With r²SCAN, we obtain for AlInSe2Te2Zn (space group P1) (remark: signs depend on the cell's orientation) a SHG coefficient d13 of -4.15 pm/V, a SHG coefficient d33 of 2.72 pm/V, a SHG coefficient d16 of -1.88 pm/V and a SHG coefficient d12 of 1.71 pm/V.
Calculations on Zr3Mo3Sb4Te10 (space group R3m) with r2SCAN+rVV10 yield an E_form of -0.47 eV/atom.
Calculations on CGaV2 (space group P6_3/mmc) with GGA-PBEsol yield a calculated E_g of 0.00 eV.
With GGA-PBEsol, we obtain for Ca4Ir2N4NiPt (space group Fmmm) an E_form of -0.73 eV/atom.
Calculations on Ga4In4Sn (space group I4/mmm) with r²SCAN yield a Fermi-level DOS projected onto In 5s orbitals (per eV per In atom) of 0.11, a Fermi-level DOS projected onto In 5p orbitals (per eV per In atom) of 0.22, a Fermi-level DOS projected onto Ga 4s orbitals (per eV per Ga atom) of 0.094, a Fermi-level DOS projected onto Ga 4p orbitals (per eV per Ga atom) of 0.25, a Fermi-level DOS projected onto Sn 5s orbitals (per eV per Sn atom) of 0.084 and a Fermi-level DOS projected onto Sn 5p orbitals (per eV per Sn atom) of 0.34.
With r2SCAN+rVV10 shifted to the HSE06 gap, we obtain for C18H20N2 (space group P2_1/c) a long-wavelength refractive index of 1.79, an electronic part of the relative permittivity (ε_el) of 3.21, a real refractive index (589 nm) of 1.84, a birefringence in the long-wavelength limit of 0.304, a birefringence value (Δn) at λ = 589 nm of 0.348 and an Abbe number of 21.
Calculations on Li2NiO7P2 (space group P2_1) with r2SCAN+U yield an average QTAIM charge of Li of 0.91 e, an average QTAIM charge of Ni of 1.44 e, an average QTAIM charge of P of 3.88 e and an average QTAIM charge of O of -1.58 e.
With r²SCAN, we obtain for Au2InPtSr (space group Imm2) an imaginary dielectric function ε_2 (interband only) at 0.5 eV of 56, an imaginary dielectric function ε_2 (interband only) at 0.75 eV of 34, an imaginary dielectric function ε_2 (interband only) at 1 eV of 33, an imaginary dielectric function ε_2 (interband only) at 1.25 eV of 21, an imaginary dielectric function ε_2 (interband only) at 1.5 eV of 16 and an imaginary dielectric function ε_2 (interband only) at 2 eV of 11.
Calculations on Al4In2N3P3 (space group Cm) with HSE06 yield an In–neighbour distance averaged over the 2 closest atoms of 2.203 Å.
With r2SCAN+D4, we obtain for C6H6Ga2F2O4 (space group P-1) an average electron effective mass of 1.31 m_e.
With r²SCAN, we obtain for P5Pr (space group P2_1/m) (at 300 K) a frequency ω at which the normalized cumulative κ_L reaches 50% of 53 cm-1 and a frequency ω at which the normalized cumulative κ_L reaches 90% of 136 cm-1.
With PET-MAD-S 1.6 (machine-learned potential), we obtain for Cd2ZnZr2 (space group I4/mmm) an E_form of -0.21 eV/atom.
Calculations on the (310) surface of TaNb6Al (space group I4/mmm) with r²SCAN yield a specific surface energy of 2.47 J m-2.
With HSE06, we obtain for SrLuCuSe2S (space group Cmcm) a calculated E_g of 1.97 eV.
With r2SCAN+SOC, we obtain for electrons as charge carriers in O3W (space group Pbcm) a max. power factor/τ (T = 300 K) of 11 ×10¹⁰ W/(m K² s), a max. power factor/τ (T = 600 K) of 28 ×10¹⁰ W/(m K² s) and a max. power factor/τ (T = 900 K) of 50 ×10¹⁰ W/(m K² s).
Calculations on Bi2O5Si (space group Cmc2_1) (-1.5% biaxial strain in the (100) plane) with GGA-PBEsol yield a lowest zone-center optical phonon frequency (negative if imaginary) of 61.00 cm-1, a one-third of the trace of the high-frequency dielectric tensor of 5.055 and a long-wavelength index of refraction (isotropic average) of 2.248.
With optB86b-vdW, we obtain for a sheet of Nb2Mo2O11 (space group R-3m) (1 layer) a surface ionisation energy of 8.86 eV.
Calculations on C14H18O7 (space group P2_1) with r2SCAN+rVV10 shifted to the HSE06 gap yield a long-wavelength refractive index of 1.63, an electronic part of the relative permittivity (ε_el) of 2.67, a real refractive index (589 nm) of 1.66, a birefringence in the long-wavelength limit of 0.114, a birefringence value (Δn) at λ = 589 nm of 0.125 and an Abbe number of 39.
With r2SCAN+SOC, we obtain for electrons as charge carriers in Bi3O6Sc (space group P2_1/c) a (S²σ/τ)_max at T = 300 K subject to abs(S) ≥ 100 μV/K of 3.0 ×10¹⁰ W/(m K² s).
Calculations on GeNi4Si3 (space group Pm) with r²SCAN yield a ρλ along the worst axis of 14.9 ×10⁻¹⁶ Ω m².
With r²SCAN, we obtain for Y2Pd3CuGa4 (space group P-4m2) a V_zz(Y) of 3.99 ×10²¹ V/m², an EFG asymmetry parameter η at the Y site of 0.08, a V_zz(Cu) of 0.92 ×10²¹ V/m², an EFG asymmetry parameter η at the Cu site of 0.00, a size of the Cu NMR quadrupolar coupling C_Q of 4.89 MHz and a highest Cu NQR frequency of 2.44 MHz.
Calculations on holes in MoN2 (space group P-6m2) with r2SCAN+SOC (remark: The undoped crystal's own electrons and holes change the coefficient by 10 μV/K or more up to 10¹⁸ per cm³ at 900 K, and the second set's often at heavier doping and lower temperature too. Those values hang on the gap, and on giving electrons and holes the same relaxation time. r2SCAN usually makes a gap too narrow. HSE06 gives these bands a gap of 1.17 eV) yield a (S²σ/τ)_max at T = 300 K subject to abs(S) ≥ 100 μV/K of 4.1 ×10¹⁰ W/(m K² s) and a (S²σ/τ)_max at T = 600 K subject to abs(S) ≥ 100 μV/K of 18 ×10¹⁰ W/(m K² s).
Calculations on O4TiV (space group Pm) with r2SCAN+U yield a net magnetization of 0.17 μB per atom.
Calculations on Ta2VMn3 (space group P63/mmc) with r²SCAN yield a max. atomic-sphere spin moment m_s of 2.42 μB and an energy by which the best altermagnetic configuration is favored over the best non-altermagnetic one of -95 meV per magnetic atom.